Computed values

Formula; Space group; Functional; Result
Si2GeC; Cm; LAK; "unit cell volume 109.9 Å³; number of atoms in the cell 8"
In₄TeSe₂S; Fmm2; PET-OMAD-S (machine-learned potential); "unit cell volume 865.3 Å³; number of formula units Z 4"
WGeSi₂O₈; P3; DFT-PBE; unit cell volume (12 atoms) 222.5 Å³
yttrium chromate(VI); C2; r2SCAN+U; "unit cell volume 576.0 Å³; number of formula units Z 2; volume per atom 16.94 Å³"
ZrSSe; P-3m1; PBE+D3(BJ); unit cell volume (6 atoms) 138.3 Å³
Eu₂Co₄Si₃Ge; P4mm; PBE+U; "unit cell volume 162.7 Å³; number of atoms in the cell 10"
1T-vanadium ditelluride; P-3m1; SevenNet-0 (machine-learned potential); "unit cell volume 80.07 Å³; number of formula units Z 1"
Ru₃Pb₂Se₂; R-3m; DFT (r2SCAN); "unit cell volume (hexagonal axes) 414.8 Å³; number of atoms in the cell 21"
CO2; Pa-3; HSE06+D3; unit cell volume (Z = 4) 181.6 Å³
Zr₂TcRu; Fm-3m; DFT (r2SCAN); "unit cell volume 278.6 Å³; number of formula units Z 4; volume per atom 17.41 Å³"
Zn2SSe; R3m; DFT (LDA); "unit cell volume (hexagonal axes) 242.7 Å³; number of atoms in the cell 12; volume per atom 20.23 Å³"
Ba₃SrMg₂Si₄O₁₄; Cm; DFT (r2SCAN); "unit cell volume 713.8 Å³; number of atoms in the cell 48"
PuB₆O₁₂; R-3; r2SCAN+rVV10; "unit cell volume (hexagonal axes) 619.6 Å³; number of formula units Z 3"
WMoN₂; P-6m2; DFT-PBEsol; "unit cell volume 78.88 Å³; number of formula units Z 2; volume per atom 9.860 Å³"
Cs2P3; Fddd; r2SCAN+rVV10; unit cell volume (80 atoms) 2811 Å³
Y2Fe3NiGe2Si2; C2; DFT (r2SCAN); "unit cell volume 318.6 Å³; number of formula units Z 2; volume per atom 15.93 Å³"
Ir4Sn5; P-4c2; DFT (r2SCAN); "unit cell volume 720.0 Å³; number of formula units Z 4"
Zn₃Se₂Te; P-3m1; DFT (r2SCAN); unit cell volume (6 atoms) 122.0 Å³
C₃₀H₁₆N₉; P-1; r2SCAN+D3(BJ); unit cell volume (Z = 2) 1226 Å³
Pd₃Nb₂Te₈; Pbam; optB88-vdW; "unit cell volume (Z = 2) 744.6 Å³; volume per atom 28.64 Å³"
PdCuGa2; Fm-3m; PET-OMAD-S (machine-learned potential); "unit cell volume 221.2 Å³; number of atoms in the cell 16"
SrLaTeSe; R3m; DFT-PBEsol; "unit cell volume (hexagonal axes) 371.6 Å³; number of formula units Z 3"
Fe₇Co₄Ga; P-1; DFT (r2SCAN); "unit cell volume 139.8 Å³; number of formula units Z 1; volume per atom 11.65 Å³"
ZrPdAg; P6₃/mmc; DFT (r2SCAN); "unit cell volume 108.5 Å³; number of atoms in the cell 6"
B20 PtAl; P2₁3; PET-OMat-S (machine-learned potential); "unit cell volume 118.6 Å³; number of formula units Z 4; volume per atom 14.83 Å³"
BaCoInO₄; P2₁/m; r2SCAN+U; unit cell volume (Z = 4) 445.5 Å³
nitrosonium tetrafluoroborate; P2₁2₁2₁; r2SCAN+rVV10; "unit cell volume 314.4 Å³; number of atoms in the cell 28"
NaLuVO₄; I4mm; PET-OMat-S (machine-learned potential); unit cell volume (Z = 2) 166.1 Å³
In2Te5; I4/m; rev-vdW-DF2; "unit cell volume 496.0 Å³; number of formula units Z 2"
BaV₂Sb₂; Pmm2; DFT (r2SCAN); "unit cell volume 425.1 Å³; number of atoms in the cell 15"
Ag2HfBr2Cl4; C2/m; r2SCAN+D3(BJ); "unit cell volume 479.2 Å³; number of formula units Z 2; volume per atom 26.62 Å³"
titanium monotelluride; P-6m2; OFR2; unit cell volume (Z = 1) 41.55 Å³